## Y3NiPd [Pnnm]
r²SCAN results
volume of the unit cell (Z = 4): 474.6 Å³

## LaAgOS [P3m1, trigonal]
GGA-PBEsol results
volume of the unit cell (4 atoms): 85.63 Å³

## Pd6AlIn [Fm-3m]
HSE results
volume of the unit cell: 490.0 Å³
number of atoms in the cell: 32

## intermetallic Nb5Co [P2/m, monoclinic]
SevenNet-l3i5 (machine-learned potential) results
volume of the unit cell (6 atoms): 103.7 Å³

## Ag6PtCl12 [R-3]
r2SCAN+rVV10 results
volume of the unit cell (hexagonal axes, 57 atoms): 1287 Å³

## ZrAl2Ge (zirconium aluminum germanide) [Pmma, orthorhombic]
r²SCAN results
volume of the unit cell: 141.5 Å³
number of atoms in the cell: 8

## In4Bi2SeS [I-4m2]
r2SCAN+D3(BJ) results
volume of the unit cell: 428.2 Å³
number of formula units Z: 2

## intermetallic Ru2AuGa4 [I4/mmm, tetragonal]
GGA-PBEsol results
volume of the unit cell (Z = 2): 218.3 Å³

## intermetallic MnAg2Hg2 [C2/m, monoclinic]
r²SCAN results
volume of the unit cell (Z = 2): 197.2 Å³
volume per atom: 19.72 Å³

## Fe3AuN [Pm-3m]
r²SCAN results
volume of the unit cell: 58.61 Å³
number of atoms in the cell: 5

## Y3Ag3Si2Ge [P-62m, hexagonal]
MACE-MPA-0 (machine-learned potential) results
volume of the unit cell: 184.6 Å³
number of atoms in the cell: 9
volume per atom: 20.51 Å³

## PoSe [P4/mmm]
HSE results
volume of the unit cell (Z = 1): 60.61 Å³